First-principles data

With hybrid DFT (HSE06), we obtain for a-SiO₂-Al₂O₃-Y₂O₃ (21 mol% Al₂O₃ and 6.4 mol% Y₂O₃, balance SiO₂) (remark: a learned potential made the glass) a computed E_gap (incl. tail states) of 5.747 eV.
Calculations on amorphous Si84Y16 oxide with DFT (r2SCAN) (remark: a learned potential made the glass) yield a computed E_gap (incl. tail states) of 4.972 eV.
With DFT (r2SCAN), we obtain for amorphous Sr51Si49 oxynitride with 24% N (remark: a learned potential made the glass) a computed E_gap (incl. tail states) of 3.085 eV.